Calculated properties

RbO2Cl (Cmcm) by MS1 -> volume of the conventional unit cell (Z = 4) 339.6 Å³
Ca4Ag2ZnGa (R-3m, No. 166) by r2SCAN -> unit cell volume (hexagonal axes) 593.3 Å³, number of formula units Z 3
Ti2Pt2GeSi (R3m) by LDA -> unit cell volume (hexagonal axes) 600.8 Å³, number of formula units Z 6
KYS2 (R-3m) by rSCAN -> unit cell volume (hexagonal axes, Z = 3) 308.3 Å³
Ba2FeMoO6 (barium iron molybdenum oxide) (I4/mmm, No. 139) by r2SCAN -> cell volume V (Z = 4) 526.0 Å³, volume per atom 13.15 Å³
NaNi4F13 (I-4, No. 82) by PBE+U -> unit cell volume (Z = 2) 408.2 Å³
ordered Cd0.4Zn0.6S0.6Te0.4 (R3m, No. 160) by PBEsol -> conventional cell volume (hexagonal axes, 30 atoms) 742.9 Å³
Y4Pt2Zn (R-3m) by r2SCAN -> unit cell volume (hexagonal axes, Z = 3) 502.7 Å³, volume per atom 23.94 Å³
HfRuCuSi2 (I-4m2) by PBEsol -> volume of the conventional unit cell (Z = 2) 143.5 Å³
NaLiNb2O6 (R3) by PBEsol -> unit-cell volume (hexagonal axes) 340.8 Å³, number of formula units Z 3
SrSc2TiO6 (Pmc21) by MACE-MPA-0 (machine-learned potential) -> conventional cell volume 250.5 Å³, number of atoms in the cell 20, volume per atom 12.52 Å³
Al4BiAs2Sb (R3m, No. 160) by MACE-MPA-0 (machine-learned potential) -> volume of the unit cell (hexagonal axes) 649.1 Å³, number of formula units Z 3
TaNbSi3As (Cm, No. 8) by SOGGA -> volume of the conventional unit cell (Z = 2) 193.6 Å³, volume per atom 16.13 Å³
Pt5Te6 (R-3m, No. 166) by r²SCAN+D4 -> unit cell volume (hexagonal axes, Z = 3) 778.1 Å³
LiBaInBi2 (I-4m2, No. 119) by PBEsol -> cell volume 309.6 Å³, number of atoms in the cell 10
θ-CuGa2 (P4/mmm, No. 123) by PBE -> conventional cell volume 48.26 Å³, number of formula units Z 1, volume per atom 16.09 Å³